Computed values

| crystal | space group | system | functional | remark | result |
|---|---|---|---|---|---|
| Ga2 Ir4 Ni1 Zn1 | P4/mmm | - | r²SCAN | - | DOS at E$_{F}$ with SOC 0.40 per eV per atom |
| D019 Ni$_{3}$In | - | Mg$_\text{Ni}$ defect, substitution level 1/18 | r²SCAN | doubtful: the average over energy may be far from the value at the Fermi level itself, and can even change the other way | density of electronic states g(E) within roughly 0.4 eV on either side of the Fermi level 0.878 states/eV per atom |
| alpha-quartz SiO$_{2}$ | - | Al$_\text{Si}$–Hf$_\text{Si}$ | HSE06 | the host may rearrange around Al_Si–Hf_Si(+1) | total magnetization for charge state q = +1 2 Bohr magnetons |
| Bi1 In2 Mg9 | P4/mmm | - | r²SCAN | - | EFG V$_{zz}$ (In) -1.39 ×10²¹ V/m²; asymmetry parameter η of the In EFG tensor 0.00; In quadrupolar coupling magnitude 26.0 MHz; position of the highest-frequency peak in the indium NQR spectrum 4.33 MHz; EFG V$_{zz}$ (Bi) 3.70 ×10²¹ V/m²; asymmetry parameter η of the Bi EFG tensor 0.00 |